First-principles data

r2SCAN gives TbRuGa3 (Pm-3m) a 450 nm reflectance of 50 %, a 550 nm reflectance of 54 %, a 633 nm reflectance of 53 % and a 650 nm reflectance of 55 %.
r2SCAN gives Ti2Fe3 (I4/mmm) a 450 nm reflectance of 50 %, a 550 nm reflectance of 50 %, a 633 nm reflectance of 52 % and a 650 nm reflectance of 52 %.
r2SCAN predicts that Mg6Ni5 (Immm) has a 450 nm reflectance of 44 %, a 550 nm reflectance of 49 %, a 633 nm reflectance of 63 % and a 650 nm reflectance of 65 %.
r2SCAN+rVV10 predicts that La4Ir2Te (R-3m) has a 450 nm reflectance of 40 %, a 550 nm reflectance of 30 %, a 633 nm reflectance of 34 % and a 650 nm reflectance of 37 %.